HfSn2S3Se3 in P3m1 | rVV10 | conventional cell volume (Z = 1): 224.9 Å³ | volume per atom: 24.99 Å³
Ba(BrO3)2·H2O in Cc | r2SCAN+rVV10 | conventional cell volume (48 atoms): 671.0 Å³
FeNi5Al2 in I4/mmm | EAM (force field) | conventional cell volume (16 atoms): 196.4 Å³
ReMoWO9 in P3m1 | PET-MAD-S 1.6 (machine-learned potential) | conventional cell volume: 161.6 Å³ | number of atoms in the cell: 12
FrAlPo2 in C2/c | PBEsol | conventional cell volume: 679.0 Å³ | number of formula units Z: 4
ZrSnS4 in Cmmm | PET-OMat-S (machine-learned potential) | conventional cell volume: 284.2 Å³ | number of formula units Z: 2
Fe3PtNi4 in Cmmm | HSE06 | conventional cell volume: 193.1 Å³ | number of atoms in the cell: 16 | volume per atom: 12.07 Å³
Ca2UP2O10 in C2/m | r²SCAN | conventional cell volume (30 atoms): 385.8 Å³